Cs2LiScI6 (space group P-3m1, trigonal), p-type conduction; r2SCAN + spin-orbit coupling; highest power factor over relaxation time (300 K): 10 ×10¹⁰ W/(m K² s); highest power factor over relaxation time (600 K): 25 ×10¹⁰ W/(m K² s); highest power factor over relaxation time (900 K): 32 ×10¹⁰ W/(m K² s)
Y4AsPTe2 (space group P2/m, monoclinic); r2SCAN+rVV10; energy of formation: -1.8 eV per atom
Ga2Sn2O7 (space group I4/m, tetragonal); r2SCAN meta-GGA; energy of formation: -1.9 eV per atom
Sr2Cu4SnAs3 (space group P-4m2); r2SCAN meta-GGA; nearest neighbours (Cu–As): 2.41 Å; nearest neighbours (Cu–Sn): 2.62 Å; nearest neighbours (Sr–As): 3.24 Å
ScGa on c-BN(110); r2SCAN meta-GGA; interface energy: 2.00 J/m²
AgCuGa2O4 (space group P-6m2), interstitial Si; the study of a defect (r2SCAN, against HSE06's band edges); defect's formation energy in mid-gap, under the growth that favours it: 7.18 eV
SrLa2Pd9 (space group R-3m, rhombohedral), under 8 GPa; r2SCAN meta-GGA; calculated band gap: 0.0 eV
K2ZrRe2N6 (space group C2/m, monoclinic); r2SCAN shifted to the HSE06 gap; refractive index at long wavelengths: 2.52; electronic permittivity: 6.33; refractive index at 589 nm: 2.84; birefringence at long wavelengths: 0.411; birefringence at 589 nm: 0.449; onset of direct absorption at 1 per μm: 2.28 eV
bismuth indate (space group Pna21, orthorhombic), small hole polaron; r2SCAN meta-GGA; trapping energy: 0.46 eV; level above valence band: 1.18 eV; distortion energy: 0.72 eV; hopping barrier: 0.13 eV
Hg2(AsO4)F (space group C2/c), As vacancy; r2SCAN with HSE06 band edges (remark: further charges may be stable); unpaired electrons (charge +3): 0.00; unpaired electrons (charge +2): 1; unpaired electrons (charge 0): 1; unpaired electrons (charge -1): 0.00; unpaired electrons (charge -2): 1
CeCd2MnO6 (space group P21/c); HSE06 hybrid DFT; calculated least direct gap: 3.32 eV
Ir2RhP3I5Cl (space group Cm, monoclinic); vdW-DF-cx (remark: doubtful: it includes the strain energy of another functional's geometry); energy of mixing from Rh3P3I5Cl and Ir3P3I5Cl in the P31m structure: -1.657 meV/atom
V4Ni (space group C2/m, monoclinic); PET-OMat-S (machine-learned potential); lowest optical phonon at the zone centre (negative if imaginary): 129.6 cm⁻¹
Bi2Ge2Se5 (space group P-3m1, trigonal); Meep, on r2SCAN+D4 with the gap of HSE06; wire-grid extinction ratio at 193 nm: 3.6 dB; wire-grid transmittance at 193 nm: 20 %
SmTl3 (space group Pm-3m, cubic); r2SCAN meta-GGA; field gradient Vzz (Sm): 0.00 ×10²¹ V/m²; field gradient Vzz (Tl): 29.1 ×10²¹ V/m²; field gradient's asymmetry (Tl): 0.00
ZrTi2Se6 (space group P-3m1, trigonal); r2SCAN+D3(BJ); density of states within about 0.2 eV of the Fermi level: 0.153 states/eV per atom
cubic Laves phase HfW2; PBEsol+DMFT at 600 K with a fixed double counting, paramagnetic; paramagnet's gap by DMFT: 0.0 eV; mass enhancement by DMFT: 1.05; electronic heat capacity coefficient γ by DMFT, per formula unit: 3.0 mJ/(mol K²); instantaneous local moment by DMFT: 1.726 μB; lasting local moment by DMFT: 0.00 μB
BiInS (100) (space group C2/m, monoclinic), S termination above Bi, from the bulk band edges; HSE06 hybrid DFT; surface ionization energy: 5.0 eV
Fe8Al3 (space group R-3m); r2SCAN meta-GGA; largest atomic moment: 2.65 μB; magnetisation: 1.70 T; size of the spin polarisation at Fermi level: 52 %; lead of parallel spins over the best other order: 39 meV per magnetic atom
Heusler MnCo2Si, biaxially strained by +1.2% in the (001) plane; HSE06 hybrid DFT; calculated band gap: 0.0 eV [experiment: unstrained MnCo2Si (full-Heusler, Fm-3m): band gap 0 eV (metallic, no gap)]
RbAcTiO4 (space group P21/m, monoclinic); HSE06 hybrid DFT; calculated band gap: 5.1 eV
Sr2TiO3F2 (space group P4/nmm, tetragonal), Li_Sr defect, 2c site (0.25, 0.25, 0.4), most favorable growth conditions for this defect; r2SCAN with HSE06 band edges (remark: further charges may be stable); formation energy with Fermi level in mid gap: -0.62 eV
Fr2KInBi2 (space group Ibam, orthorhombic); r2SCAN+rVV10; quadrupole coupling size (Bi): 607 MHz; highest NQR line (Bi): 101 MHz
TaCdI4 (space group C2/m, monoclinic); rev-vdW-DF2 (remark: doubtful: a missing or small moment may come from starting with too little spin, or none); density of states within about 0.2 eV of the Fermi level: 0.580 states/eV per atom
In5AlAs2Sb4 (space group P3m1, trigonal), biaxially strained by +1% in the (0001) plane; SCAN+rVV10; volume: 32 Å³ per atom
Ba2CuZn6Al (space group R-3m); r2SCAN meta-GGA; volume: 22 Å³ per atom
Cs7Cu6F19 (space group P21/c, monoclinic); r2SCAN meta-GGA; electron density of states mass: 20 m_e; effective density of conduction states at 300 K: 2.2e+21 per cm³; distance to the next conduction band of its spin: 0.00 eV; hole mass: 12 m_e; hole density of states mass: 8.9 m_e; effective density of valence states at 300 K: 6.6e+20 per cm³
Hf–Si–N–O glass (18.2 at.% Hf, 18.2 at.% Si, 18.2 at.% N and 45.5 at.% O), W_Hf defect, site average, Fermi energy at the valence-band edge, relative to body-centred cubic tungsten and hexagonal close-packed hafnium; r2SCAN meta-GGA (remark: the same calculation in HSE06 failed its lab check in oxides; a learned potential made the glass); formation energy (charge +2): 2.17 eV; formation energy (charge +1): 3.68 eV; formation energy (charge 0): 5.84 eV; formation energy (charge -1): 8.85 eV
SnH3BrClF (space group Pnma, orthorhombic); r2SCAN+rVV10 (remark: doubtful: the result may have an error that comes from the set-up or the analysis); mean electron mass: 2.93 electron masses
Pd3AuAs8 (space group R-3, rhombohedral); r2SCAN meta-GGA; states at Fermi level with spin-orbit coupling: 0.32 per eV per atom
La2Y (space group Pnma, orthorhombic); r2SCAN meta-GGA; nearest neighbours (Y–Y): 3.67 Å; nearest neighbours (La–Y): 3.70 Å
BaMg2RhIn (space group P4/mmm, tetragonal); r2SCAN meta-GGA; volume: 27 Å³ per atom